Calculated properties

crystal, space group, functional, Drude plasma frequency [eV], √⟨v_F²⟩ [×10⁵ m/s], ρ_0λ product [×10⁻¹⁶ Ω m²], minimum plasma energy ħω_p [eV], largest principal value of ω_p [eV], ρ × λ (best axis) [×10⁻¹⁶ Ω m²]
Sn4In2NiY2, "Cmmm, #65", r2SCAN meta-GGA, 4.49, 6.67, 17.5, 2.52, 5.80, 10.8